First-principles data

Compound & Symmetry & System & Method & Remark & Result \\
\hline
zinc aluminate spinel & - & vacancy on the Al sublattice & HSE06 & - & no-phonon line energy for electron trapping by the defect in charge state -2 3.79 eV; relaxation energy E_rel (electron capture, initial charge -2) 1.21 eV; average vibrational quantum for electron capture by a centre of charge -2 70 meV; Huang–Rhys factor (lower bound) for electron capture in the -2 charge state 17.2; classical electron capture barrier ΔEb (initial charge -2) 1.38 eV; emission peak energy for radiative electron capture in charge state -2 2.58 eV \\
Rb2Ba2NpO6 & C2/m & - & r2SCAN+U & - & volume 22.1 Å^3/atom \\
triclinic C₃₆H₂₉N₃O₈ & P1 & - & r2SCAN+rVV10 & - & energy above the ground-state hull 200 meV/atom; cohesive energy 5.25 eV atom⁻¹; D_calc 1.47 g/cm3 \\
rhombohedral BaRhAg₂ & R-3m & - & BEEF-vdW & - & DOS near EF (about ±0.2 eV) 0.525 states/eV per atom; Fermi velocity averaged over the Fermi surface 4.803 10⁵ m/s \\
triclinic SrPbCl₂I₂ & P-1 & - & r2SCAN+rVV10 & - & lowest Γ-point phonon frequency excluding acoustic modes (imaginary reported as negative) 29.65 cm⁻¹ \\
tetragonal La₅AgZn₄ & P4/mmm & - & r2SCAN & - & Drude plasma energy ħΩ_p 3.80 eV; √⟨v_F²⟩ 4.10 ×10⁵ m/s; product of electrical resistivity ρ and carrier mean free path λ 16.6 ×10⁻¹⁶ Ω m²; ωp,min 3.04 eV; largest principal value of ωp 4.12 eV; ρ × λ (best axis) 14.4 ×10⁻¹⁶ Ω m² \\
Ni13Al4Sb2Si2O28 & C2/m & - & r2SCAN+U & - & effective hole mass parallel to a 3.4 m_e \\
Ba2MgUS6 & P21/c & - & HSE06 & - & theoretical lowest direct bandgap 2.13 eV; theoretical band gap including spin-orbit coupling 1.82 eV; theoretical direct gap Eg,dir with spin-orbit coupling included 1.82 eV \\
hexagonal TaTi₂AlB₈ & P6/mmm & - & PBEsol & - & second-order elastic constant C33 434.7 GPa; second-order elastic constant C44 135.0 GPa; ν (Hill average) 0.195; longitudinal sound velocity vl (polycrystalline) 8.956 km s⁻¹; polycrystalline shear wave velocity 5.514 km s⁻¹; Debye temperature (elastic) 884.8 K \\
antiperovskite Sr₃BiN(110) on a half-Heusler ZrCoBi(110) substrate & - & - & r2SCAN+rVV10 & - & work of separation (WoS) 1.15 J m⁻²; d_min (film–substrate) 1.97 Å; potential step due to the interface dipole -2.39 eV \\
CrSnO(BO3) & Pnma & - & r2SCAN+U & - & electron occupation of the 3d subshell per chromium atom 4.1; band center ε_3d − E_VBM of occupied Cr states -2.83 eV; electron occupation of the 5s subshell per tin atom 1.6; band center ε_5s − E_VBM of occupied Sn states -4.27 eV; electron occupation of the 5p subshell per tin atom 1.2; band center ε_5p − E_VBM of occupied Sn states -3.37 eV \\
a-Ge₂₇Si₂₀Te₅₃ (at.%) & - & - & r2SCAN+rVV10 & a learned potential made the glass & material density 4.83 g/cm3 \\
hexagonal Pt₂Sn₃ & P6₃/mmc & - & r2SCAN & - & electron occupation of the 5d subshell per platinum atom 9.0; band center ε_5d − EF of occupied Pt states -3.92 eV; electron occupation of the 5s subshell per tin atom 1.5; band center ε_5s − EF of occupied Sn states -7.66 eV; electron occupation of the 5p subshell per tin atom 2.5; band center ε_5p − EF of occupied Sn states -3.98 eV \\
CdZn2Se3 & P3m1 & at 4.5 GPa & PBEsol & without LO-TO splitting & maximum zone-center phonon frequency (no LO-TO splitting) 249 cm⁻¹ \\
tetragonal ScPt₉Ga₂ & P4/mmm & - & r2SCAN & - & Drude plasma energy ħΩ_p 4.00 eV; √⟨v_F²⟩ 3.78 ×10⁵ m/s; product of electrical resistivity ρ and carrier mean free path λ 12.5 ×10⁻¹⁶ Ω m²; ωp,min 3.44 eV; largest principal value of ωp 4.25 eV; ρ × λ (best axis) 11.2 ×10⁻¹⁶ Ω m² \\
KCr3O8 & C2/m & - & r2SCAN+U & - & maximum local spin magnetic moment μ_spin within a sphere 2.30 μB \\
monoclinic Sc₆C₂NSe₃ & C2/m & - & r2SCAN & - & L* (CIELAB colour) 67; CIE 1976 a* coordinate -2; CIELAB b* (+ yellow, − blue) 2; C*ab 3 \\
alpha-SnS & Pnma & -1% uniaxial strain along [001] & r2SCAN & - & energy relative to the unstrained structure 0.119 meV/atom; σ_uniaxial (tensile > 0) -0.160 GPa \\
V2Si4O11 & P-1 & at 600 K & r2SCAN+U & - & a-axis lattice thermal conductivity of a single 100 nm grain 2.3 W/m·K; phonon thermal conductivity in the b direction inside one 100 nm grain 1.6 W/m·K; phonon thermal conductivity in the c direction inside one 100 nm grain 1.9 W/m·K \\
chalcopyrite copper thiogallate & - & free holes & PBEsol on HSE06 bands + spin-orbit coupling & - & all-valley density-of-states mass m_DOS at 300 K 0.87 m_e; effective density of states (300 K) 2.0 ×10¹⁹ per cm³; calculated Seebeck coefficient S at 300 K and 1 × 10¹⁸ cm⁻³ 440 uV/K; modeled (S²σ)_max at 300 K 12 μW/(cm K²); optical dielectric constant 6.80; static dielectric constant ε0 9.2 \\
a-(SiO₂)₀.₇₀₁(K₂O)₀.₁₉₅(B₂O₃)₀.₁₀₄ & - & - & r2SCAN with HSE06's shift & a learned potential made the glass & theoretical Tauc gap energy ET 6.45 eV; refractive index at a wavelength of 633 nm 1.484 \\
orthorhombic Cu₂SnSiO₆ & Pmm2 & lattice parameters set to Cu₂SnGeO₆ values & HSE06+D3(BJ) & - & lowest Γ-point phonon frequency excluding acoustic modes (imaginary reported as negative) 23.85 cm⁻¹ \\
tetragonal InAlBi₂ & I-42d & - & HSE06 & - & theoretical band gap 0.00 eV \\
BaAl2SiS6 & P1 & - & HSE06 & - & volume 23.2 Å^3/atom \\
rhombohedral WCr₇ & R-3m & - & r2SCAN & - & magnetization M 0.00 Bohr magnetons per atom \\
orthorhombic RaLa₂Cr₂TiO₉ & Cmmm & - & r2SCAN+U & - & effective hole mass parallel to a 3.2 m_e; mh* along c 4.6 m_e; hole effective mass along the b axis 7.4 m_e \\
orthorhombic MgSc₂SnN₄ & Pmm2 & - & PET-MAD-S 1.6 (machine-learned potential) & - & E_f -1.26 eV atom⁻¹ \\
Hf2NbSe2Te4 & P3m1 & - & revTPSS & - & DOS near EF (about ±0.2 eV) 0.402 states/eV per atom \\
CuSiO3 & Pmma & double counting: following, bands: pbesol, kelvin: 600 & PBEsol+DMFT at 600 K with no U on the anions, paramagnetic & - & maximum persistent local magnetic moment along one axis in the paramagnetic state (DMFT) 0.80 μB; largest unscreened (instantaneous) local moment along one axis within DMFT 0.91 μB \\
cubic ScAl₃(110) on a tetragonal AlInAs₂(112) [zincblende (110)] substrate & - & - & r2SCAN+rVV10 & this method failed a lab check: work of separation & work of separation (WoS) 1.65 J m⁻² \\
rhombohedral Ba₂Mg₃Zn & R-3m & - & HSE06 & - & E_f -0.07 eV atom⁻¹ \\
orthorhombic Li₂PbNiO₄ & Imma & - & r2SCAN+U & - & spacing between the uppermost valence band and the next one of like spin 0.13 eV \\